Simulation summary

formula; space group; method; unit cell volume (Z = 4) [Å³]; volume per atom [Å³]
C4Cu4Lu3Y; Fmm2, No. 42; r2SCAN+D3(BJ); 711.6; 14.82